Within PET-OMAD-S (machine-learned potential), Ga2 N1 P1 [Cm] is found to have a mean linear expansion coefficient α at 300 K of 5.243 ×10⁻⁶ K⁻¹, a Grüneisen coefficient at a temperature of 300 K of 0.790, a C<sub>P</sub>(T = 300 K) of 82.48 J/(mol K) and an entropy S at T = 298.15 K of 91.48 J/(mol K).
Within PET-OMAD-S (machine-learned potential), chalcopyrite CuInS2 [I-42d] is found to have a mean linear expansion coefficient α at 300 K of 5.315 ×10⁻⁶ K⁻¹, a Grüneisen coefficient at a temperature of 300 K of 0.630, a C<sub>P</sub>(T = 300 K) of 92.00 J/(mol K) and an entropy S at T = 298.15 K of 136.56 J/(mol K).
Ag2 Al2 S1 Se3 [C2] was studied in PET-OMAD-S (machine-learned potential), where its mean linear expansion coefficient α at 300 K equals 10.66 ×10⁻⁶ K⁻¹, its Grüneisen coefficient at a temperature of 300 K equals 0.980, its C<sub>P</sub>(T = 300 K) equals 184.88 J/(mol K) and its entropy S at T = 298.15 K equals 291.84 J/(mol K).
beta-SrBr<sub>2</sub> was studied in PET-OMAD-S (machine-learned potential), where its mean linear expansion coefficient α at 300 K equals 27.59 ×10⁻⁶ K⁻¹, its Grüneisen coefficient at a temperature of 300 K equals 2.034, its C<sub>P</sub>(T = 300 K) equals 77.28 J/(mol K) and its entropy S at T = 298.15 K equals 143.13 J/(mol K). Experimentally, SrBr2 (P4/n) has a heat capacity of 75.3 J/(mol K) (298 K) and a standard entropy of 33.8 cal/(mol K) (298.15 K).
Within PBEsol, SrMg5N2Sb2 [I4/mmm] is found to have a mean linear expansion coefficient α at 300 K of 14.80 ×10⁻⁶ K⁻¹, a Grüneisen coefficient at a temperature of 300 K of 1.643, a C<sub>P</sub>(T = 300 K) of 227.1 J/(mol K) and an entropy S at T = 298.15 K of 280.4 J/(mol K).
coloradoite (HgTe) was studied in PBEsol, where its mean linear expansion coefficient α at 300 K equals 5.572 ×10⁻⁶ K⁻¹, its Grüneisen coefficient at a temperature of 300 K equals 0.598, its C<sub>P</sub>(T = 300 K) equals 49.14 J/(mol K) and its entropy S at T = 298.15 K equals 106.36 J/(mol K). As measured, it has a linear thermal expansion coefficient of 4.6 10⁻⁶/K (300 K), a Grüneisen parameter of -1.2 (zincblende, low-temperature limit, from thermal expansion), a heat capacity of 53.8 J/(mol K) (300 K) and a standard entropy of 27 cal/(mol K) (298 K).
Within PBEsol, vanadium molybdenum phosphide (VMo<sub>2</sub>P<sub>3</sub>) [R32] is found to have a mean linear expansion coefficient α at 300 K of 5.510 ×10⁻⁶ K⁻¹, a Grüneisen coefficient at a temperature of 300 K of 1.389, a C<sub>P</sub>(T = 300 K) of 128.28 J/(mol K) and an entropy S at T = 298.15 K of 120.18 J/(mol K).
Within r2SCAN, titanium aluminum nitride (TiAl<sub>3</sub>N<sub>4</sub>) [Pm-3m] is found to have a mean linear expansion coefficient α at 300 K of 7.012 ×10⁻⁶ K⁻¹, a Grüneisen coefficient at a temperature of 300 K of 1.795, a C<sub>P</sub>(T = 300 K) of 136.80 J/(mol K) and an entropy S at T = 298.15 K of 93.20 J/(mol K).
Cd1 Ge2 Mg1 P4 [I-4] was studied in PET-OMAD-S (machine-learned potential), where its mean linear expansion coefficient α at 300 K equals 4.576 ×10⁻⁶ K⁻¹, its Grüneisen coefficient at a temperature of 300 K equals 0.573, its C<sub>P</sub>(T = 300 K) equals 177.04 J/(mol K) and its entropy S at T = 298.15 K equals 228.80 J/(mol K).
2H delafossite CuGaO<sub>2</sub> was studied in r2SCAN, where its mean linear expansion coefficient α at 300 K equals 6.200 ×10⁻⁶ K⁻¹, its linear thermal expansion coefficient perpendicular to the c axis at 300 K equals 8.287 ×10⁻⁶ K⁻¹, its α<sub>c</sub> at 300 K equals 2.027 ×10⁻⁶ K⁻¹, its Grüneisen coefficient at a temperature of 300 K equals 1.065, its C<sub>P</sub>(T = 300 K) equals 77.08 J/(mol K) and its entropy S at T = 298.15 K equals 82.00 J/(mol K). Experiment gives CuGaO2 (R-3m) a standard entropy of 83.3 J/(mol K) (298 K).
palladium sulfide (PdS) [P4<sub>2</sub>/mmc] was studied in r2SCAN, where its mean linear expansion coefficient α at 300 K equals 4.574 ×10⁻⁶ K⁻¹, its Grüneisen coefficient at a temperature of 300 K equals 0.736, its C<sub>P</sub>(T = 300 K) equals 44.02 J/(mol K) and its entropy S at T = 298.15 K equals 55.76 J/(mol K). In the lab, PdS (P42/m) shows a heat capacity of 10.374 cal/(mol K) (298 K) and a standard entropy of 46 J/(mol K) (298 K).
CsCl-type LiHg [Pm-3m] was studied in PET-OMAD-S (machine-learned potential), where its mean linear expansion coefficient α at 300 K equals 38.96 ×10⁻⁶ K⁻¹, its Grüneisen coefficient at a temperature of 300 K equals 2.007, its C<sub>P</sub>(T = 300 K) equals 48.86 J/(mol K) and its entropy S at T = 298.15 K equals 78.78 J/(mol K).
Within r2SCAN, chalcopyrite MgSiAs<sub>2</sub> is found to have a mean linear expansion coefficient α at 300 K of 4.373 ×10⁻⁶ K⁻¹, a Grüneisen coefficient at a temperature of 300 K of 0.549, a C<sub>P</sub>(T = 300 K) of 88.72 J/(mol K) and an entropy S at T = 298.15 K of 113.08 J/(mol K).
Within PET-OMAD-S (machine-learned potential), B2 RhY is found to have a mean linear expansion coefficient α at 300 K of 10.62 ×10⁻⁶ K⁻¹, a Grüneisen coefficient at a temperature of 300 K of 1.694, a C<sub>P</sub>(T = 300 K) of 49.06 J/(mol K) and an entropy S at T = 298.15 K of 78.74 J/(mol K).
Within PET-OMAD-S (machine-learned potential), calcite-type ScBO3 [R-3c] is found to have a mean linear expansion coefficient α at 300 K of 5.627 ×10⁻⁶ K⁻¹, a Grüneisen coefficient at a temperature of 300 K of 1.011, a C<sub>P</sub>(T = 300 K) of 80.70 J/(mol K) and an entropy S at T = 298.15 K of 70.60 J/(mol K). Measurements on it find a linear thermal expansion coefficient of 9.72 10⁻⁶/K (calcite type, along c, 298 K).
bcc V (started as bcc) was studied in LDA, where its mean linear expansion coefficient α at 300 K equals 7.746 ×10⁻⁶ K⁻¹, its Grüneisen coefficient at a temperature of 300 K equals 1.513, its C<sub>P</sub>(T = 300 K) equals 24.51 J/(mol K) and its entropy S at T = 298.15 K equals 29.95 J/(mol K). As measured, it has a linear thermal expansion coefficient of 8.3 10⁻⁶/K (bcc, 296 to 373 K), a Grüneisen parameter of 1.29, a heat capacity of 24.5 J/(mol K) (273 to 373 K, mean over range) and a standard entropy of 28.91 J/(mol K) (bcc, 298.15 K).